| Formula | Symmetry | Method | Result |
|---|---|---|---|
| Ni₂CoMnB₄ | Pm, No. 6 | PET-OMat-S (machine-learned potential) | cell volume 63.89 Å³; number of atoms in the cell 8; volume per atom 7.986 Å³ |
| Ir₂Co | P3̄m1, No. 164 | DFT (PBEsol) | cell volume 39.05 Å³; number of formula units Z 1 |
| AlInCu₂O₄ | C2/m, No. 12 | PET-OMAD-S (machine-learned potential) | cell volume 188.2 Å³; number of formula units Z 2 |
| PbBaPI | Pmm2, No. 25 | PET-OMAD-S (machine-learned potential) | cell volume (4 atoms) 185.2 Å³ |
| Zn2SSe | Cm | DFT-LDA | cell volume 161.8 Å³; number of formula units Z 2 |
| In₂Ag₂MgLa | P3̄m1, No. 164 | r2SCAN meta-GGA | cell volume (Z = 1) 143.2 Å³; volume per atom 23.87 Å³ |
| Hf3CdHg2Ga6 | C2/m | r2SCAN meta-GGA | cell volume (Z = 2) 432.6 Å³ |
| ZrCo2As2 | I4/mmm | r2SCAN meta-GGA | cell volume 145.3 Å³; number of atoms in the cell 10 |
| Ga₂MgSr | Fm3̄m, No. 225 | r2SCAN meta-GGA | cell volume (Z = 4) 375.6 Å³ |
| V6CrGa | Pm-3 | DFT (PBEsol) | cell volume 102.5 Å³; number of atoms in the cell 8 |
| MnCsF₄ | Pbam, No. 55 | r2SCAN+U+rVV10 | cell volume 194.9 Å³; number of atoms in the cell 12; volume per atom 16.24 Å³ |
| FeMoO3 | P-1 | r2SCAN+U | cell volume (Z = 2) 113.4 Å³; volume per atom 11.34 Å³ |
| Tl3NbSe4 | I-43m | PET-OMat-S (machine-learned potential) | cell volume (Z = 2) 522.4 Å³ |
| KCuH4 | I4/mcm | r2SCAN meta-GGA | cell volume 329.5 Å³; number of atoms in the cell 24; volume per atom 13.73 Å³ |
| Pb2Sn4S3Se3 | P-3m1 | MACE-MPA-0 (machine-learned potential) | cell volume 326.4 Å³; number of formula units Z 1 |
| Pd₄Ca₄Ge₃ | C2/c, No. 15 | r2SCAN meta-GGA | cell volume (Z = 4) 902.4 Å³; volume per atom 20.51 Å³ |